Formula & Space group & Theory & Remark & Result \\
\hline
Tl2CoMnO6 & P21/c & r²SCAN+U & - & cell volume 223.0 Å³; number of atoms in the cell 20; volume per atom 11.15 Å³ \\
CuSe2O6 & #9 & r²SCAN+U+rVV10 & - & volume of the unit cell (36 atoms) 543.2 Å³ \\
AlBPSb & #156 & r2SCAN & - & unit-cell volume 78.10 Å³; number of formula units Z 1 \\
FeCoB & #46 & PBEsol & - & cell volume 103.6 Å³; number of formula units Z 4 \\
CaCrOTe & Pmn21 & HISS & doubtful: it relaxed to a cell whose proportions differ from the given one's by over 8% & volume of the unit cell 356.1 Å³; number of atoms in the cell 16 \\
hcp Ta & P63/mmc & PBEsol & - & cell volume V 36.27 Å³; number of atoms in the cell 2; volume per atom 18.13 Å³ \\
ReNi4 & #87 & PBEsol & - & unit cell volume 110.7 Å³; number of formula units Z 2 \\
LaMnSi2 & #11 & r2SCAN & - & unit-cell volume (Z = 2) 156.3 Å³ \\
SrMgAuSiGe & #20 & optPBE-vdW & - & cell volume V 434.7 Å³; number of formula units Z 4 \\
Sc3AlCrN5 & #13 & r2SCAN & - & unit-cell volume (40 atoms) 406.8 Å³ \\
SnSi3C4 & #215 & PBEsol+D3(BJ) & - & cell volume V 92.14 Å³; number of formula units Z 1 \\
Sr2AgIn3Ga4 & #115 & r2SCAN & - & unit cell volume (10 atoms) 240.1 Å³; volume per atom 24.01 Å³ \\
C14 HfAl2 & - & r2SCAN & - & volume of the unit cell 204.3 Å³; number of formula units Z 4; volume per atom 17.03 Å³ \\
Zn4O3S & I-42m & PET-OMat-S (machine-learned potential) & - & volume of the unit cell (Z = 2) 224.4 Å³ \\
TlGdSe4 & #125 & r²SCAN+rVV10 & - & unit cell volume (Z = 2) 321.2 Å³ \\
InGaO3 & #12 & PET-OMat-S (machine-learned potential) & - & unit cell volume 241.5 Å³; number of atoms in the cell 20 \\
ordered RuCl1.5Br1.5 & #38 & vdW-DF-C09 & - & unit cell volume 358.5 Å³; number of atoms in the cell 16 \\
Al6AsP2Sb3 & #12 & HSE06 & - & cell volume V 474.8 Å³; number of atoms in the cell 24 \\
Cu16Mg7PdSi8Se24S8 & #8 & r²SCANh & - & unit cell volume (Z = 2) 2678 Å³; volume per atom 20.92 Å³ \\
CuZnGaSe3 & #122 & r²SCAN+rVV10 & - & volume of the unit cell (48 atoms) 1047 Å³; volume per atom 21.81 Å³ \\
Si4C3Ge & #156 & rev-vdW-DF2 & - & unit-cell volume (8 atoms) 107.1 Å³ \\
Na3WO4Cl & #129 & revTPSS & - & cell volume V 307.8 Å³; number of formula units Z 2; volume per atom 17.10 Å³ \\
gallium mononitride & - & r2SCAN & - & unit cell volume 45.75 Å³; number of formula units Z 2 \\
layered LiVO2 & #166 & HSE06+D3 & - & cell volume V (hexagonal axes, Z = 3) 101.9 Å³ \\